[r2SCAN] tetragonal CeNPRh [P4/nmm]: total spin moment = 0.00 μB/formula unit
[r2SCAN] cubic MoW2 [Fd-3m] (remark: the magnetic order is undecided): net magnetic moment = 0.79 μB per formula unit